NaLi2GdBi2 in P-3m1 by r2SCAN => sodium electric field gradient (Vzz) -0.185 ×10²¹ V/m², asymmetry parameter η of the Na EFG tensor 0.01, magnitude of the Na quadrupole coupling constant 0.466 MHz, highest pure quadrupole resonance frequency of sodium 0.233 MHz, lithium electric field gradient (Vzz) 0.047 ×10²¹ V/m², asymmetry parameter η of the Li EFG tensor 0.01
BaPdCuGa2 in P4/nmm by r2SCAN => barium electric field gradient (Vzz) -7.62 ×10²¹ V/m², asymmetry parameter η of the Ba EFG tensor 0.00, magnitude of the Ba quadrupole coupling constant 43.5 MHz, highest pure quadrupole resonance frequency of barium 21.7 MHz, palladium electric field gradient (Vzz) 4.82 ×10²¹ V/m², asymmetry parameter η of the Pd EFG tensor 0.00
Ba2RuPtP in P4/nmm by r2SCAN+rVV10 => ruthenium electric field gradient (Vzz) 0.68 ×10²¹ V/m², asymmetry parameter η of the Ru EFG tensor 0.00, magnitude of the Ru quadrupole coupling constant 7.55 MHz, highest pure quadrupole resonance frequency of ruthenium 2.27 MHz, phosphorus electric field gradient (Vzz) -1.70 ×10²¹ V/m², asymmetry parameter η of the P EFG tensor 0.00
NiUS3 in Pnma by r2SCAN => nickel electric field gradient (Vzz) -12.3 ×10²¹ V/m², asymmetry parameter η of the Ni EFG tensor 0.16, magnitude of the Ni quadrupole coupling constant 48.1 MHz, highest pure quadrupole resonance frequency of nickel 24.1 MHz
Li2PdH5 in Cmcm by r2SCAN => lithium electric field gradient (Vzz) 0.07 ×10²¹ V/m², asymmetry parameter η of the Li EFG tensor 0.56, magnitude of the Li quadrupole coupling constant 0.068 MHz, highest pure quadrupole resonance frequency of lithium 0.036 MHz, palladium electric field gradient (Vzz) 3.45 ×10²¹ V/m², asymmetry parameter η of the Pd EFG tensor 0.10
NaBiCd2O4 in I-4m2 by r2SCAN => sodium electric field gradient (Vzz) 0.52 ×10²¹ V/m², asymmetry parameter η of the Na EFG tensor 0.00, magnitude of the Na quadrupole coupling constant 1.30 MHz, highest pure quadrupole resonance frequency of sodium 0.652 MHz, bismuth electric field gradient (Vzz) -15.8 ×10²¹ V/m², asymmetry parameter η of the Bi EFG tensor 0.00
Zr10CrSb5 in I422 by r2SCAN => chromium electric field gradient (Vzz) 3.99 ×10²¹ V/m², asymmetry parameter η of the Cr EFG tensor 0.00, magnitude of the Cr quadrupole coupling constant 14.5 MHz, highest pure quadrupole resonance frequency of chromium 7.23 MHz
ZrWMn in Imma by r2SCAN => manganese electric field gradient (Vzz) -2.34 ×10²¹ V/m², asymmetry parameter η of the Mn EFG tensor 0.58, magnitude of the Mn quadrupole coupling constant 18.7 MHz, highest pure quadrupole resonance frequency of manganese 5.30 MHz
Bi6MnSe10 in R-3m by r2SCAN+rVV10 => manganese electric field gradient (Vzz) 1.00 ×10²¹ V/m², asymmetry parameter η of the Mn EFG tensor 0.00, magnitude of the Mn quadrupole coupling constant 7.96 MHz, highest pure quadrupole resonance frequency of manganese 2.39 MHz
YPdAl in Pbcm by r2SCAN => aluminum electric field gradient (Vzz) -1.47 ×10²¹ V/m², asymmetry parameter η of the Al EFG tensor 0.27, magnitude of the Al quadrupole coupling constant 5.20 MHz, highest pure quadrupole resonance frequency of aluminum 1.54 MHz
La3Y2Bi3 in P63/mcm by r2SCAN+rVV10 => bismuth electric field gradient (Vzz) -17.0 ×10²¹ V/m², asymmetry parameter η of the Bi EFG tensor 0.55, magnitude of the Bi quadrupole coupling constant 174 MHz, highest pure quadrupole resonance frequency of bismuth 28.2 MHz
BaLa3Ru in Pmmm by r2SCAN => barium electric field gradient (Vzz) 1.32 ×10²¹ V/m², asymmetry parameter η of the Ba EFG tensor 0.59, magnitude of the Ba quadrupole coupling constant 7.52 MHz, highest pure quadrupole resonance frequency of barium 3.97 MHz, ruthenium electric field gradient (Vzz) 2.95 ×10²¹ V/m², asymmetry parameter η of the Ru EFG tensor 0.64
C7H7IN2O in C2/c by r2SCAN+rVV10 => oxygen electric field gradient (Vzz) -14.3 ×10²¹ V/m², asymmetry parameter η of the O EFG tensor 0.41, magnitude of the O quadrupole coupling constant 8.87 MHz, highest pure quadrupole resonance frequency of oxygen 2.58 MHz, iodine electric field gradient (Vzz) 106 ×10²¹ V/m², asymmetry parameter η of the I EFG tensor 0.05
Sr4Ca3Sn3N2 in Cmmm by r2SCAN => nitrogen electric field gradient (Vzz) -0.54 ×10²¹ V/m², asymmetry parameter η of the N EFG tensor 0.38, magnitude of the N quadrupole coupling constant 0.267 MHz, highest pure quadrupole resonance frequency of nitrogen 0.225 MHz
Cs4Zn2PbSn in Amm2 by r2SCAN => zinc electric field gradient (Vzz) -12.3 ×10²¹ V/m², asymmetry parameter η of the Zn EFG tensor 0.39, magnitude of the Zn quadrupole coupling constant 36.4 MHz, highest pure quadrupole resonance frequency of zinc 10.6 MHz, lead electric field gradient (Vzz) 7.46 ×10²¹ V/m², asymmetry parameter η of the Pb EFG tensor 0.55
Sc5Zn2Sn in I4/mcm by r2SCAN => zinc electric field gradient (Vzz) -4.36 ×10²¹ V/m², asymmetry parameter η of the Zn EFG tensor 0.78, magnitude of the Zn quadrupole coupling constant 12.9 MHz, highest pure quadrupole resonance frequency of zinc 3.53 MHz, tin electric field gradient (Vzz) -4.16 ×10²¹ V/m², asymmetry parameter η of the Sn EFG tensor 0.00
PbCl2-type ThS2 in Pnma by r2SCAN => thorium electric field gradient (Vzz) -18.8 ×10²¹ V/m², asymmetry parameter η of the Th EFG tensor 0.46, magnitude of the Th quadrupole coupling constant 1412 MHz, highest pure quadrupole resonance frequency of thorium 408 MHz
La2NiSn in Pnma by r2SCAN => nickel electric field gradient (Vzz) 11.0 ×10²¹ V/m², asymmetry parameter η of the Ni EFG tensor 0.32, magnitude of the Ni quadrupole coupling constant 43.0 MHz, highest pure quadrupole resonance frequency of nickel 21.8 MHz, tin electric field gradient (Vzz) 2.71 ×10²¹ V/m², asymmetry parameter η of the Sn EFG tensor 0.31
Hf2NbFe8Al in R3m by r2SCAN => niobium electric field gradient (Vzz) 1.72 ×10²¹ V/m², asymmetry parameter η of the Nb EFG tensor 0.00, magnitude of the Nb quadrupole coupling constant 13.3 MHz, highest pure quadrupole resonance frequency of niobium 2.22 MHz, aluminum electric field gradient (Vzz) -0.25 ×10²¹ V/m², asymmetry parameter η of the Al EFG tensor 0.00
Y3Mg4 in P63/m by r2SCAN => yttrium electric field gradient (Vzz) 3.87 ×10²¹ V/m², asymmetry parameter η of the Y EFG tensor 0.93
PdSe2 in Cmce by r2SCAN+rVV10 => selenium electric field gradient (Vzz) -3.47 ×10²¹ V/m², asymmetry parameter η of the Se EFG tensor 0.74
TiMnB3 in Cmcm by r2SCAN => titanium electric field gradient (Vzz) -1.32 ×10²¹ V/m², asymmetry parameter η of the Ti EFG tensor 0.84, magnitude of the Ti quadrupole coupling constant 7.89 MHz, highest pure quadrupole resonance frequency of titanium 1.56 MHz, manganese electric field gradient (Vzz) -2.65 ×10²¹ V/m², asymmetry parameter η of the Mn EFG tensor 0.86
Pd8Ga2Ge in Immm by r2SCAN => gallium electric field gradient (Vzz) -1.13 ×10²¹ V/m², asymmetry parameter η of the Ga EFG tensor 0.14, magnitude of the Ga quadrupole coupling constant 4.67 MHz, highest pure quadrupole resonance frequency of gallium 2.34 MHz, germanium electric field gradient (Vzz) 2.71 ×10²¹ V/m², asymmetry parameter η of the Ge EFG tensor 0.21
Tl2Ag2Se3S in C2 by r2SCAN+rVV10 => thallium electric field gradient (Vzz) 4.12 ×10²¹ V/m², asymmetry parameter η of the Tl EFG tensor 0.39, silver electric field gradient (Vzz) -5.32 ×10²¹ V/m², asymmetry parameter η of the Ag EFG tensor 0.99, sulfur electric field gradient (Vzz) -8.36 ×10²¹ V/m², asymmetry parameter η of the S EFG tensor 0.71
VPt9Ga2 in P4/mmm by r2SCAN => vanadium electric field gradient (Vzz) -2.76 ×10²¹ V/m², asymmetry parameter η of the V EFG tensor 0.00, magnitude of the V quadrupole coupling constant 3.48 MHz, highest pure quadrupole resonance frequency of vanadium 0.745 MHz, gallium electric field gradient (Vzz) 0.34 ×10²¹ V/m², asymmetry parameter η of the Ga EFG tensor 0.00
Ti2TaPt in Ama2 by r2SCAN => tantalum electric field gradient (Vzz) 28.4 ×10²¹ V/m², asymmetry parameter η of the Ta EFG tensor 0.08, magnitude of the Ta quadrupole coupling constant 2180 MHz, highest pure quadrupole resonance frequency of tantalum 467 MHz
Ba4Rh2Ag5 in P2/m by r2SCAN => rhodium electric field gradient (Vzz) -5.76 ×10²¹ V/m², asymmetry parameter η of the Rh EFG tensor 0.44
MgZnAl in Pnma by r2SCAN => magnesium electric field gradient (Vzz) 0.12 ×10²¹ V/m², asymmetry parameter η of the Mg EFG tensor 0.70, magnitude of the Mg quadrupole coupling constant 0.586 MHz, highest pure quadrupole resonance frequency of magnesium 0.163 MHz, zinc electric field gradient (Vzz) 3.24 ×10²¹ V/m², asymmetry parameter η of the Zn EFG tensor 0.40
TiRhP in Pnma by r2SCAN => titanium electric field gradient (Vzz) -2.04 ×10²¹ V/m², asymmetry parameter η of the Ti EFG tensor 0.17, magnitude of the Ti quadrupole coupling constant 12.2 MHz, highest pure quadrupole resonance frequency of titanium 2.60 MHz, rhodium electric field gradient (Vzz) -0.79 ×10²¹ V/m², asymmetry parameter η of the Rh EFG tensor 0.60
K2Sc2Bi2S in I4/mmm by r2SCAN+rVV10 => sulfur electric field gradient (Vzz) -0.68 ×10²¹ V/m², asymmetry parameter η of the S EFG tensor 0.00, magnitude of the S quadrupole coupling constant 1.14 MHz, highest pure quadrupole resonance frequency of sulfur 0.569 MHz
Zn3In2Ga4 in Fmmm by r2SCAN => indium electric field gradient (Vzz) 4.53 ×10²¹ V/m², asymmetry parameter η of the In EFG tensor 0.24, magnitude of the In quadrupole coupling constant 84.6 MHz, highest pure quadrupole resonance frequency of indium 14.0 MHz, gallium electric field gradient (Vzz) -4.18 ×10²¹ V/m², asymmetry parameter η of the Ga EFG tensor 0.70
InSnTe3 in C2/m by r2SCAN+rVV10 => indium electric field gradient (Vzz) 11.6 ×10²¹ V/m², asymmetry parameter η of the In EFG tensor 0.06, magnitude of the In quadrupole coupling constant 217 MHz, highest pure quadrupole resonance frequency of indium 36.2 MHz, tin electric field gradient (Vzz) 5.54 ×10²¹ V/m², asymmetry parameter η of the Sn EFG tensor 0.05